KP3O8 in C2/m by MACE-MPA-0 (machine-learned potential) → unit cell volume (Z = 2) 311.3 Å³
ordered NbW0.5Mo0.5 in P4/mmm by r2SCAN+SOC → unit cell volume 66.97 Å³, number of atoms in the cell 4, volume per atom 16.74 Å³